MACE-MPA-0 (machine-learned potential) predicts that Pd$_{8}$PI [No. 81] has a cell volume V of 166.4 Å³ and a number of atoms in the cell of 10.